## Ca2CuTeO6 (P21/c)
r²SCAN+U results
energy above hull: 20 meV/atom
density: 5.19 g/cm³
formation energy with spin-orbit coupling: -2.114 eV/atom

## TiCo5Al4 (P4/mmm), +3% uniaxial strain along [110], other dimensions held
SevenNet-l3i5 (machine-learned potential) results
energy relative to the unstrained cell: 8.899 meV/atom
uniaxial stress, positive in tension: 7.721 GPa

## La2PdAu3As4 (P-4m2)
r2SCAN results
computed band gap with spin-orbit coupling: 0.00 eV

## (10-10)-oriented ScNi2Sb surface (P63/mmc), 10.9 Å film
HSE06 results
computed band gap: 0.00 eV

## Ca3Zn2P4 (C2/m)
r2SCAN results
bulk over shear modulus: 1.58
longitudinal sound speed: 5.95 km/s
transverse sound speed: 3.48 km/s
mean sound speed: 3.86 km/s
Debye temperature: 421 K
minimum lattice thermal conductivity: 0.97 W/(m K)

## rubidium hydrogen selenate (P1)
HSE06 results
electronic permittivity: 2.32
refractive index: 1.52
birefringence: 0.053
reflectance below the gap: 0.043
electronic polarisability: 8.19 Å³ per formula unit

## bridgmanite (MgSiO3) (Pnma), Mg on Si's site
r²SCAN with HSE06 band edges results
remark: further charges may be stable
zero phonon line (electron capture at charge -1): 5.94 eV
relaxation energy (electron capture at charge -1): 1.66 eV
mean phonon energy (electron capture at charge -1): 83 meV
lower bound on the Huang Rhys factor (electron capture at charge -1): 20.0
classical barrier to nonradiative capture (electron capture at charge -1): 2.75 eV
emission peak if radiative (electron capture at charge -1): 4.28 eV

## dicalcium stannate (Imma), Sn monovacancy, in the growth that favours it most
r²SCAN with HSE06 band edges results
remark: further charges may be stable
formation energy with Fermi level in mid gap: 5.87 eV

## C14H13Cl2NO3 (P-1)
r²SCAN+rVV10 results
electron density of states mass: 8.4 m_e
effective density of conduction states at 300 K: 6.1e+20 per cm³
distance to the next conduction band: 0.00 eV
hole mass: 16 m_e
hole density of states mass: 10 m_e
effective density of valence states at 300 K: 8.3e+20 per cm³

## Mg2Hg3ZnS6 (P3m1)
PBEsol results
computed smallest direct gap: 0.474 eV

## hexagonal Hf3Al3C5(0001) on trigonal La2O3(0001)
r²SCAN+rVV10 results
remark: this method failed a lab check: work of separation
work of separation: 1.41 J/m²

## silver antimony diselenide (C2/c)
r²SCAN+rVV10 results
electron mass (along b): 0.24 m_e
electron mass (at 17° from the normal to the bc plane): 0.35 m_e
electron mass (at 17° from c): 0.52 m_e